AlCu₁₁ (No. 12) / PET-OMat-S (machine-learned potential) / unit cell volume 287.9 Å³ / number of formula units Z 2 / volume per atom 12.00 Å³
I₆KPrTl₂ (No. 146) / r²SCAN+rVV10 / unit cell volume (hexagonal axes, Z = 3) 1398 Å³ / volume per atom 46.60 Å³
MnO₄Sr (No. 62) / r2SCAN meta-GGA / unit cell volume 356.9 Å³ / number of atoms in the cell 24
antiperovskite Ca₃OSn (No. 221) / r²SCAN0 / unit cell volume (5 atoms) 111.3 Å³
AsLi₃ (No. 194) / PBEsol+D3 / unit cell volume (Z = 2) 121.9 Å³
MoO₆Sc₂ (No. 13) / r2SCAN meta-GGA / unit cell volume (Z = 4) 389.5 Å³
B₂Ba₃O₁₂Ti₃ (No. 189) / SevenNet-0 (machine-learned potential) / unit cell volume 263.7 Å³ / number of atoms in the cell 20 / volume per atom 13.18 Å³
BiPd (No. 194) / DFT (PBEsol) / unit cell volume (Z = 2) 90.18 Å³
Ba₄GaO (No. 31) / DFT (PBEsol) / unit cell volume 456.8 Å³ / number of atoms in the cell 12 / volume per atom 38.06 Å³
F₆PbPt (No. 148) / HSE06 hybrid DFT / unit cell volume (hexagonal axes, 24 atoms) 329.8 Å³
Y2CuSe (Cmcm) / r2SCAN meta-GGA / unit cell volume (Z = 4) 368.3 Å³ / volume per atom 23.02 Å³
Hf₂K₃MgTe₁₀Ti₂ (No. 2) / r2SCAN meta-GGA / unit cell volume (18 atoms) 615.8 Å³ / volume per atom 34.21 Å³
Ga4SnS7 (Pc) / HSEsol / unit cell volume (24 atoms) 546.2 Å³
GeAsSe (Pnna) / BEEF-vdW / unit cell volume (Z = 8) 700.6 Å³
AlAu₂BSe₄ (No. 82) / vdW-DF2 / unit cell volume 393.2 Å³ / number of formula units Z 2 / volume per atom 24.57 Å³
Ag₇As₁₆BeIn₂₃MgSe₁₆ (No. 1) / r2SCAN meta-GGA / unit cell volume (Z = 1) 1782 Å³ / volume per atom 27.84 Å³